First-principles data

Y$_3$Sn$_2$Ge$_2$ (space group Cmcm) was studied in PET-MAD-S 1.6 (machine-learned potential), where its unit cell volume equals 692.8 Å³, its number of atoms in the cell equals 28 and its volume per atom equals 24.74 Å³.
V$_2$FeAu (space group P4/mmm) was studied in MACE-MPA-0 (machine-learned potential), where its cell volume V (4 atoms) equals 56.73 Å³.
Within r²SCAN+rVV10, ordered YAgTe$_{0.5}$Se$_{1.5}$ (space group Cm) is found to have a unit-cell volume of 406.2 Å³ and a number of atoms in the cell of 16.
Within PET-OMAD-S (machine-learned potential), YPd$_5$Ga (space group P4/mmm) is found to have a volume of the unit cell of 115.4 Å³ and a number of formula units Z of 1.
Within DFT (PBEsol), Sc$_2$GaN$_3$ (space group P$\bar{3}$m1) is found to have a volume of the unit cell (6 atoms) of 63.58 Å³ and a volume per atom of 10.60 Å³.
SnWPt2S4Se4 (space group C2/m) was studied in r²SCAN+rVV10, where its unit cell volume equals 515.5 Å³, its number of atoms in the cell equals 24 and its volume per atom equals 21.48 Å³.
Ca2MnAlAsO3 (space group P4/nmm) was studied in DFT (r2SCAN), where its volume of the unit cell equals 219.5 Å³ and its number of formula units Z equals 2.
SrCuNiAs2 (space group F222) was studied in SevenNet-l3i5 (machine-learned potential), where its cell volume V (Z = 4) equals 376.0 Å³.
LuFe$_4$Cm$_3$O$_{12}$ (space group Pm) was studied in r²SCAN+U, where its cell volume V equals 232.8 Å³ and its number of atoms in the cell equals 20.
MgFe$_4$As$_2$ (space group P4$_2$/mnm) was studied in DFT (r2SCAN), where its unit cell volume equals 207.8 Å³, its number of formula units Z equals 2 and its volume per atom equals 14.84 Å³.
SnSiO$_4$ (space group P222$_1$) was studied in r²SCAN+rVV10, where its cell volume equals 202.3 Å³ and its number of formula units Z equals 2.
Within hybrid DFT (HSE06), Au$_5$Ag$_4$Sb (space group P3m1) is found to have a unit-cell volume (Z = 1) of 207.7 Å³.
Within DFT (r2SCAN), Mg$_3$OsO$_6$ (space group R$\bar{3}$) is found to have a volume of the unit cell (hexagonal axes, Z = 6) of 648.0 Å³.
Within hybrid DFT (HSE06), In$_4$N$_3$P (space group Pm) is found to have a conventional cell volume of 141.2 Å³ and a number of formula units Z of 1.
Within DFT (PBEsol), BaSrSnS$_4$ (space group P2$_1$/m) is found to have a conventional cell volume of 384.6 Å³ and a number of formula units Z of 2.
Within DFT (r2SCAN), ScIn$_3$O$_3$ (space group P1) is found to have a volume of the unit cell (Z = 11) of 1287 Å³.
La2AsTe (space group C2/m) was studied in DFT (r2SCAN), where its unit cell volume (8 atoms) equals 255.8 Å³ and its volume per atom equals 31.97 Å³.
Within DFT-LDA, Pb$_2$SnSSe$_2$ (space group P$\bar{3}$m1) is found to have a conventional cell volume (6 atoms) of 155.6 Å³.
Within DFT (PBEsol), BAl$_3$P$_3$As (space group P3m1) is found to have a unit cell volume (Z = 1) of 150.4 Å³.
Within DFT (r2SCAN), LaRu$_2$P$_2$ (space group I4/mmm) is found to have a cell volume V of 177.7 Å³ and a number of atoms in the cell of 10.
hexagonal pentatitanium trisilicide was studied in DFT (r2SCAN), where its volume of the unit cell equals 245.8 Å³ and its number of formula units Z equals 2.
Au$_4$O$_3$S$_3$ (space group C2) was studied in PET-OMAD-S (machine-learned potential), where its unit-cell volume (Z = 2) equals 333.5 Å³.
CuFeBr$_2$I$_2$ (space group P1) was studied in DFT (PBEsol), where its cell volume (6 atoms) equals 187.8 Å³ and its volume per atom equals 31.30 Å³.
Within r²SCANh, BaMg6Al6Ti2O20 (space group R-3) is found to have a unit-cell volume (hexagonal axes) of 1034 Å³, a number of formula units Z of 3 and a volume per atom of 9.850 Å³.